DFT results

Task: estimate the r2SCAN+rVV10 result for CuFeCl6 in R3.
Answer: unit cell volume (hexagonal axes) 533.8 Å³, number of formula units Z 3 and volume per atom 22.24 Å³

Q: What does PET-OMAD-S (machine-learned potential) give for BiO8ScV2 in I-4m2?
A: The cell volume V is 309.9 Å³ and the number of formula units Z is 2.

Task: estimate the r2SCAN+U result for Gd3Ni2O9Ta in P21/c.
Answer: unit cell volume 711.0 Å³ and number of formula units Z 4

Task: estimate the PET-OMat-S (machine-learned potential) result for N5RuTa4 in P-6m2.
Answer: volume of the unit cell 108.8 Å³, number of atoms in the cell 10 and volume per atom 10.88 Å³

Q: What does r2SCAN meta-GGA give for Co2NiSc5 in I4/mcm?
A: The unit cell volume is 582.1 Å³ and the number of atoms in the cell is 32.

Q: What does HSE06 hybrid DFT give for PtPbBiO6 in P312?
A: The unit cell volume (9 atoms) is 123.2 Å³ and the volume per atom is 13.69 Å³.

Task: estimate the r2SCAN meta-GGA result for GeOsV6 in Pm-3.
Answer: volume of the unit cell 106.9 Å³ and number of formula units Z 1

Task: estimate the DFT (PBEsol) result for cubic perovskite lead metastannate.
Answer: unit cell volume (5 atoms) 67.25 Å³

Q: What does r2SCAN meta-GGA give for Hf2N3W in Immm?
A: The volume of the unit cell is 133.3 Å³ and the number of formula units Z is 2.

Q: What does DFT (PBEsol) give for Ce2HfO6 in Immm?
A: The volume of the unit cell (18 atoms) is 220.1 Å³.

Task: estimate the r2SCAN meta-GGA result for Ga4Ge3Sr in P4/mmm.
Answer: cell volume V (8 atoms) 173.6 Å³ and volume per atom 21.70 Å³

Task: estimate the r2SCAN meta-GGA result for CdMgO2 in R-3m.
Answer: unit cell volume (hexagonal axes) 134.2 Å³, number of formula units Z 3 and volume per atom 11.18 Å³

Task: estimate the HSE06 hybrid DFT result for Ca3Zr2Ta2O12 in R3.
Answer: cell volume (hexagonal axes) 1500 Å³, number of atoms in the cell 114 and volume per atom 13.16 Å³

Task: estimate the rigid-ion Morse (force field) result for strontium zirconium trioxide in Pnma.
Answer: conventional cell volume 280.5 Å³, number of formula units Z 4 and volume per atom 14.03 Å³

Task: estimate the DFT (PBEsol) result for NbMnSi in P-62m.
Answer: conventional cell volume 121.7 Å³, number of atoms in the cell 9 and volume per atom 13.52 Å³

Q: What does r2SCAN meta-GGA give for Ce4N2STe2 in C2/m?
A: The conventional cell volume is 456.5 Å³ and the number of atoms in the cell is 18.

Q: What does r2SCAN meta-GGA give for Ni2Pb3Bi4 in Pmn21?
A: The unit cell volume is 517.5 Å³ and the number of formula units Z is 2.

Task: estimate the DFT (PBEsol) result for BrCl5GaGeRb in P1.
Answer: unit-cell volume 273.0 Å³, number of formula units Z 1 and volume per atom 30.33 Å³

Q: What does rVV10 give for AlBN2 in P-6m2?
A: The conventional cell volume (4 atoms) is 47.20 Å³.

Q: What does BEEF-vdW give for HfPtS6Zr in P3m1?
A: The unit cell volume is 210.6 Å³, the number of atoms in the cell is 9 and the volume per atom is 23.40 Å³.

Task: estimate the DFT (PBEsol) result for CaN6Y3Zr2 in C2/m.
Answer: unit cell volume 319.2 Å³ and number of formula units Z 2

Q: What does HSE06+D3 give for C6H5FN2 in P-1?
A: The volume of the unit cell (28 atoms) is 291.2 Å³.

Task: estimate the PET-OMAD-S (machine-learned potential) result for Au5Ca in F-43m.
Answer: unit-cell volume (24 atoms) 458.4 Å³

Task: estimate the optB88-vdW result for Nb2O15Pb2Se4 in C2/c.
Answer: unit cell volume (Z = 4) 1453 Å³